Calculated properties

compound  theory  result
CsCl-type RuHf  CHGNet 0.3.0 (machine-learned potential)  unit cell volume 34.23 Å³; number of formula units Z 1; volume per atom 17.11 Å³
double perovskite WCuSr₂O₆  MACE-MPA-0 (machine-learned potential)  conventional cell volume (20 atoms) 258.1 Å³